Calculated properties

A sheet of HfSSe (space group P2/m) (3 layers) was studied in r2SCAN+D3(BJ), where its energy of cleavage equals 0.34 J m⁻².
Within CHGNet 0.3.0+D3(BJ) (machine-learned potential), a sheet of AlSe (space group C2/m) (5 layers) is found to have an energy of cleavage of 0.61 J m⁻².